Ca2Cu3Ge (P63/mmc, no. 194), Si_Ge center, 1 in 6 / HSE06 hybrid DFT / N(E) within ~0.4 eV of E_F 0.336 states/eV per atom
RuCo2Ni3Al6 (P2/m, no. 10) / HSE06 hybrid DFT / N(E) within ~0.4 eV of E_F 0.262 states/eV per atom / spin polarisation of the electronic states near the Fermi level 0.54 % / largest local magnetic moment (spin contribution) 1.371 Bohr magnetons
TiNb2Ge2 (P4/mbm, no. 127), V_Ti^{×} center, 30-atom cell / r2SCAN+rVV10 / N(E) within ~0.4 eV of E_F 0.430 states/eV per atom
Ti5S6Te4 (P3m1, no. 156) / TASK / N(E) within ~0.4 eV of E_F 0.415 states/eV per atom
ScZrSi (P4/nmm, no. 129), Sc_Zr^{×} center, 24-atom cell / r2SCAN meta-GGA / N(E) within ~0.4 eV of E_F 0.684 states/eV per atom
Pb3TeSe8 (R-3m, no. 166) / DFT-LDA / N(E) within ~0.4 eV of E_F 0.614 states/eV per atom
CoNiCu2 (Imm2) / DFT (PBEsol) / N(E) within ~0.4 eV of E_F 1.027 states/eV per atom / spin polarisation of the electronic states near the Fermi level -59.41 % / largest local magnetic moment (spin contribution) 1.540 Bohr magnetons
TiMo3S4Te4 (P3m1, no. 156), -0.5% uniaxial strain along [11-20] / HSE06+D3(BJ) / N(E) within ~0.4 eV of E_F 0.184 states/eV per atom / elastic strain energy 0.098 meV/atom / applied uniaxial stress (σ > 0 for tension) -0.532 GPa
Zr4V3N7 (R3m, no. 160), S_N center (site 7 of 7), 4.76% S / r2SCAN+rVV10 (remark: doubtful: the cells may be in different spin or electronic states, so their differences needn't come from the stated change) / N(E) within ~0.4 eV of E_F 0.494 states/eV per atom / M_tot per cell 15.85 Bohr magnetons
Sc3Cu4Si4 (C2/m), Pb substituting for Si (3-fold site), 1 in 12 / OFR2 / N(E) within ~0.4 eV of E_F 0.258 states/eV per atom
NaIn3 (Pm-3m, no. 221) / DFT (PBEsol) / N(E) within ~0.4 eV of E_F 0.432 states/eV per atom / arithmetic mean of the Voigt and Reuss shear moduli 15.30 GPa / isotropic Young's modulus in the Voigt–Reuss–Hill (VRH) scheme 40.05 GPa / elastic stiffness constant C11 48.91 GPa / elastic stiffness constant C12 27.97 GPa / elastic stiffness constant C44 19.72 GPa
Ti4In9Hg (Pm, no. 6), far pair / optPBE-vdW (remark: doubtful: the average over energy may be far from the value at the Fermi level itself, and can even change the other way) / N(E) within ~0.4 eV of E_F 0.739 states/eV per atom
Pt2Si3 (P63/mmc, no. 194), Au_Si center (4-fold site), 1 in 18 / DFT (PBEsol) / N(E) within ~0.4 eV of E_F 0.273 states/eV per atom
LaPt4 (I4/mmm, no. 139) / r2SCAN meta-GGA / N(E) within ~0.4 eV of E_F 1.013 states/eV per atom / arithmetic mean of the Voigt and Reuss shear moduli 11.51 GPa / isotropic Young's modulus in the Voigt–Reuss–Hill (VRH) scheme 33.70 GPa / elastic stiffness constant C11 220.9 GPa / elastic stiffness constant C12 153.9 GPa / elastic stiffness constant C13 127.7 GPa
TiSn3Se8 (P2/m, no. 10), +3.6% uniaxial strain along [100], other dimensions held / HSE06+D3(BJ) / N(E) within ~0.4 eV of E_F 0.122 states/eV per atom / elastic strain energy 10.74 meV/atom / applied uniaxial stress (σ > 0 for tension) 3.865 GPa
La6Al2NO (Fm-3m, no. 225), Zn_Al center, 1 in 8 / r2SCAN+rVV10 / N(E) within ~0.4 eV of E_F 0.553 states/eV per atom